Calculated properties

## LiCaBi in Pnma
r2SCAN+rVV10 results
ω<sub>max</sub>: 361 cm⁻¹
arithmetic mean of the phonon frequencies: 175 cm⁻¹
Θ<sub>D</sub> from the first moment of the phonon DOS: 335 K
largest gap in the vibrational density of states (VDOS): 57 cm⁻¹
E<sub>ZPE</sub>: 32.5 meV/atom
specific heat at constant volume at 298 K: 0.271 J/(g K)

## CsRb2TiCl6 in Pmmn
r2SCAN+U+rVV10 results
average titanium spin moment with its induced spin polarisation included: 1 μ_B

## Al<sub>2</sub>MnMoPt<sub>4</sub> in P4mm, tetragonal
MS0 results
theoretical electronic band gap: 0.00 eV

## B<sub>6</sub>ClNa<sub>3</sub>O<sub>10</sub> in P2<sub>1</sub>2<sub>1</sub>2<sub>1</sub>, orthorhombic
HSE06 results
theoretical direct gap E<sub>g</sub>^dir: 6.77 eV
bandgap calculated with spin–orbit coupling (SOC): 6.77 eV

## Al<sub>2</sub>Cs<sub>2</sub>P<sub>2</sub>S in C2/m, monoclinic, -2% biaxial strain in the (001) plane
r2SCAN results
remark: without LO-TO splitting
top zone-centre optical mode: 461 cm⁻¹

## ScSe<sub>2</sub> in P-1, triclinic
r2SCAN with spin–orbit coupling results
spin splitting of the valence band: 0.00 meV
α (VB spin splitting): 0.00 eV Å
conduction-band spin splitting Δ<sub>c</sub>: 0.00 meV
spin-splitting strength α in the conduction band: 0.00 eV Å

## KMo<sub>3</sub>S<sub>3</sub> in P6<sub>3</sub>/m, hexagonal
r2SCAN with spin–orbit coupling results
remark: The undoped crystal's own electrons and holes change the coefficient by 10 μV/K or more up to 10²⁰ per cm³ at 300 K, up to 10²⁰ at 600 K and up to 10²⁰ at 900 K, and the second set's often at heavier doping and lower temperature too. Those values, of which some even have their sign reversed, hang on the overlap, and on giving electrons and holes the same relaxation time. r2SCAN can close a real gap. HSE06 gives these bands no gap
intrinsic carrier concentration at room temperature: 4.3e+19 per cm³
intrinsic carrier concentration at 600 K: 6.6e+19 per cm³
intrinsic carrier concentration at 900 K: 9.6e+19 per cm³

## CTa<sub>2</sub>Zr in Cmmm, orthorhombic, +1% biaxial strain in the (001) plane
HISS results
lowest optical phonon frequency at Γ (imaginary shown as negative): 128.8 cm⁻¹

## Cl<sub>2</sub>FNp in Cm, monoclinic
r2SCAN+rVV10 results
distance to the convex hull: 44 meV/atom
E<sub>coh</sub> per atom: 5.16 eV per atom
volumetric mass density: 5.86 g/cm³
formation energy E<sub>f</sub> calculated with spin–orbit coupling (SOC): -2.987 eV per atom

## Pd<sub>4</sub>Sb<sub>4</sub>TiZr<sub>2</sub> in I-42m, tetragonal
PBEsol results
CBM effective mass: 0.35 mₑ

## Br<sub>2</sub>I<sub>4</sub>PtRb<sub>2</sub> in I4/mmm, tetragonal
r2SCAN+rVV10 results
distance to the convex hull: 8 meV/atom
E<sub>coh</sub> per atom: 2.83 eV per atom
volumetric mass density: 5.26 g/cm³
formation energy E<sub>f</sub> calculated with spin–orbit coupling (SOC): -0.982 eV per atom

## CoNNi<sub>2</sub>Pd in P4/mmm, tetragonal
OFR2 results
V/N: 10.6 Å³ per atom

## 4M-FSeY, Br at the Se position, site 2e at 0.16 0.25 0.99
HSE06 results
remark: further charges may be stable
(+1/0) charge transition level above the VBM: 2.98 eV
(+1/0) charge transition level below the CBM: 0.07 eV

## amorphous BaO-doped SiO<sub>2</sub> (16 mol% BaO)
r2SCAN+rVV10 results
remark: a learned potential made the glass; this method failed its lab check; its conductivities tend to be low
harmonic Allen-Feldman heat conductivity at room temperature: 0.732 W/mK
heat diffusivity at room temperature: 0.430 mm²/s

## CsRbAt2O6 in Pm
r2SCAN shifted to the HSE06 gap with spin–orbit coupling results
n (E ∥ c, λ = 589 nm): 2.27
refractive index along the a axis at 589 nm: 2.42
refractive index at 589 nm for light polarized along b: 2.52

## BSb<sub>6</sub>Ti<sub>10</sub> in P-31m, trigonal
r2SCAN results
CIE L*: 76
CIELAB a* (+ red, − green): -2
CIE b*: 6
C*: 6

## InRhIrO6 in P-31c
r2SCAN results
plasma frequency: 0.87 eV
v<sub>F</sub>,rms: 1.33 ×10⁵ m/s
ρ·λ: 96.3 ×10⁻¹⁶ Ω m²
min. plasma freq.: 0.76 eV
highest plasma frequency ω<sub>p</sub> in any direction: 0.92 eV
ρλ product along the best axis: 91.7 ×10⁻¹⁶ Ω m²

## GaMgSr in C2/m, monoclinic
r2SCAN results
(ρλ)_max (worst transport axis): 32.1 ×10⁻¹⁶ Ω m²

## Bi<sub>2</sub>CuKS<sub>4</sub> in Cmc2<sub>1</sub>, orthorhombic
r2SCAN results
volumetric mass density: 5.41 g/cm³
energy above the convex hull of competing phases: 1 meV/atom
E<sub>coh</sub> per atom: 3.29 eV per atom

## InSe<sub>2</sub> in C2/m, monoclinic
HSE06 with spin–orbit coupling results
intrinsic Seebeck coefficient at 600 K with DOS scattering: -715 μV K⁻¹
intrinsic Seebeck coefficient at 900 K with DOS scattering: -475 μV K⁻¹

## Hf<sub>2</sub>Ge(112) deposited on cubic LaAlO<sub>3</sub>(110)
r2SCAN+rVV10 results
remark: this method failed a lab check: work of separation
ideal work of separation (W<sub>sep</sub>): 2.31 J/m2

## Cr<sub>2</sub>O<sub>7</sub>Y<sub>2</sub> in I4<sub>1</sub>/a, tetragonal
r2SCAN with spin–orbit coupling results
orbital moment per Cr atom (M ∥ c): -0.031 μ_B

## H<sub>4</sub>Mg<sub>3</sub>O<sub>9</sub>Si<sub>2</sub> in P31m, trigonal, hole-type charge carriers
HSE06 with spin–orbit coupling results
S (900 K, doping 1e+18 cm⁻³): 842 μV K⁻¹
S (900 K, doping 1e+19 cm⁻³): 644 μV K⁻¹
S (900 K, doping 1e+20 cm⁻³): 445 μV K⁻¹
S (900 K, doping 1e+21 cm⁻³): 246 μV K⁻¹

## AlGaNa<sub>2</sub>S<sub>3</sub>Te in P1, triclinic
r2SCAN results
theoretical electronic band gap: 3.35 eV